Computed values

formula & space group & method & remark & result \\
\hline
Cd$_{4}$Te$_{3}$S & #25 & r2SCAN+rVV10 & - & total spin moment 0.00 μB per formula unit \\
IrAl$_{2}$BiO$_{8}$ & #65 & rSCAN & another spin order may be lower & total spin moment per formula unit 1.91 μB \\
NaBH4 & F-43m & DFT-PBE & - & total magnetization per formula unit 0.00 Bohr magnetons \\
SrIrN & P42/mmc & DFT-r2SCAN & - & net moment 0.00 μB/formula unit \\
Tl3SbTe3 & R3m & r2SCAN+rVV10 & - & net magnetic moment 0.00 μB per formula unit \\
Sc$_{6}$CoO$_{12}$ & #148 & OFR2 & another spin order may be lower & net moment 3.00 μB/formula unit \\
Co$_{7}$Al & #225 & DFT (LDA) & - & net moment per formula unit 9.36 μB \\
Co$_{4}$PdPt$_{3}$ & #12 & DFT-r2SCAN & - & magnetic moment 9.41 μB per formula unit \\
Na$_{2}$C$_{6}$O & #164 & r2SCAN+rVV10 & the magnetic order is undecided & total magnetic moment 0.08 μB/formula unit \\
RuNbO$_{5}$ & #2 & DFT-r2SCAN & - & magnetic moment 0.00 μB per formula unit \\
Cu2TiAl & Fm-3m & DFT-r2SCAN & - & total magnetization per formula unit 0.00 Bohr magnetons \\
Cs$_{2}$SnH$_{2}$Cl$_{4}$ & #12 & DFT-r2SCAN & - & magnetic moment per formula unit 0.00 μB \\
Cu2MgGeTeSe3 & Cm & DFT-r2SCAN & - & net magnetic moment 0.00 μB/formula unit \\
Rb$_{3}$Au$_{4}$ & #63 & DFT-PBEsol & - & net moment 0.00 μB/formula unit \\
Sr$_{6}$AlSi$_{2}$ & #12 & DFT-r2SCAN & - & total magnetic moment 0.48 μB per formula unit \\
RhBi4 & Ia-3d & r2SCAN+rVV10 & - & total magnetic moment 0.00 μB per formula unit \\
Ga$_{3}$Bi$_{5}$ & #164 & r2SCAN+rVV10 & - & total spin moment 0.00 μB per formula unit \\
LiCdBO3 & P-6 & DFT-r2SCAN & - & magnetic moment 0.00 μB per formula unit \\
FeCoGa & #194 & EV93 & - & total magnetic moment 3.35 μB per formula unit \\
MgVRh$_{2}$ & #225 & DFT (LDA) & other calculations of this phase find no net moment & total magnetic moment 0.56 μB per formula unit \\
EuZn$_{3}$Sn$_{8}$ & #141 & PBE+U & - & total spin moment 0.00 μB/formula unit \\
Re$_{2}$Be & #140 & revTPSS & - & total magnetic moment 0.00 μB per formula unit \\
Zr$_{14}$NbAg$_{2}$Hg$_{2}$Sn & #84 & r2SCAN+rVV10 & - & net magnetic moment 0.00 μB per formula unit \\
ZnBe$_{2}$F$_{6}$ & #5 & DFT-r2SCAN & - & total magnetic moment per formula unit 0.00 μB \\